DFT results

According to r²SCAN, TiO2 in Fmm2 has a relative area of the most exposed facet family in the Wulff construction of 51 %.